Computed values

Compound  Space group  Method  Result
monoclinic Na<sub>3</sub>Gd(BO<sub>3</sub>)<sub>2</sub>  P2<sub>1</sub>/c  r²SCAN  u<sub>rms</sub>(B) along a at 298 K 0.089 Å; u<sub>rms</sub>(B) along b at 298 K 0.088 Å; B c-axis RMS displacement at 298 K 0.084 Å; u<sub>rms</sub>(O) along a at 298 K 0.117 Å; u<sub>rms</sub>(O) along b at 298 K 0.105 Å; O c-axis RMS displacement at 298 K 0.106 Å
rhombohedral LiSr<sub>3</sub>NbO<sub>6</sub>  R-3c  r²SCAN  Li c-axis RMS displacement at 298 K 0.151 Å; 298 K rms displacement ⟨u_⊥c²⟩^(1/2) of lithium atoms 0.266 Å; Sr c-axis RMS displacement at 298 K 0.080 Å; 298 K rms displacement ⟨u_⊥c²⟩^(1/2) of strontium atoms 0.082 Å; Nb c-axis RMS displacement at 298 K 0.074 Å; 298 K rms displacement ⟨u_⊥c²⟩^(1/2) of niobium atoms 0.068 Å